Simulation summary

Within r²SCAN+rVV10 shifted to the HSE06 gap, triclinic C9H15NO4 (space group P-1, #2) is found to have a direct absorption edge (α = 1 μm⁻¹) of 5.15 eV, a theoretical energy difference ΔE (absorption onset minus band gap) of 0.01 eV, a direct absorption edge (α = 10 μm⁻¹) of 5.15 eV, a coefficient of direct absorption for 589 nm light of 0.00 per μm and an ideal solar cell efficiency for a 0.5 μm thick absorber with direct absorption only of 0.0 %. Within r²SCAN+rVV10 shifted to the HSE06 gap, triclinic C22H18O8 (space group P-1, #2) is found to have a direct absorption edge (α = 1 μm⁻¹) of 3.61 eV, a theoretical energy difference ΔE (absorption onset minus band gap) of 0.03 eV, a direct absorption edge (α = 10 μm⁻¹) of 3.95 eV, a coefficient of direct absorption for 589 nm light of 0.00 per μm and an ideal solar cell efficiency for a 0.5 μm thick absorber with direct absorption only of 0.8 %. Within r²SCAN+rVV10 shifted to the HSE06 gap, triclinic As2O11Te3 (space group P-1, #2) is found to have a direct absorption edge (α = 1 μm⁻¹) of 4.67 eV, a theoretical energy difference ΔE (absorption onset minus band gap) of 0.03 eV, a direct absorption edge (α = 10 μm⁻¹) of 4.99 eV, a coefficient of direct absorption for 589 nm light of 0.00 per μm and an ideal solar cell efficiency for a 0.5 μm thick absorber with direct absorption only of 0.0 %. Within r²SCAN+rVV10 shifted to the HSE06 gap, rhombohedral potassium silver scandium chloride (KAg2ScCl6) (space group R3, #146) is found to have a direct absorption edge (α = 1 μm⁻¹) of 4.15 eV, a theoretical energy difference ΔE (absorption onset minus band gap) of 0.04 eV, a direct absorption edge (α = 10 μm⁻¹) of 4.30 eV, a coefficient of direct absorption for 589 nm light of 0.00 per μm and an ideal solar cell efficiency for a 0.5 μm thick absorber with direct absorption only of 0.0 %.